DFT results

the study of adsorption in HSE06+D4 (starting from r2SCAN+rVV10's structures) predicts that the SnCdAg2Se3S (010) surface in Cm (remark: at this coverage) has an adsorption energy of H by HSE06+D4 of 0.71 eV.